Simulation summary

| Formula | Space group | Theory | Remark | Result |
|---|---|---|---|---|
| La3Co4Ga4 | I-43m | r²SCAN | - | 11 component of the elastic stiffness tensor in Voigt notation 132 GPa; 12 component of the elastic stiffness tensor in Voigt notation 52.0 GPa; 44 component of the elastic stiffness tensor in Voigt notation 43.2 GPa |
| Si2ZrTiO8 | Imm2 | GGA-PBEsol | - | lowest Γ-point phonon frequency excluding acoustic modes (imaginary reported as negative) -217.2 cm^-1 |
| Sr2ScAuO6 | Fm-3m | GW (G0W0 from r2SCAN) | - | calculated band gap 3.56 eV |
| RuAl(110) on SiC(11−20) (4H structure) | - | r2SCAN+rVV10 | this method failed its lab check | W_sep 3.60 J/m^2; work of adhesion (limited to the metal's work of cohesion) 3.60 J/m^2; wetting angle θ 71 ° |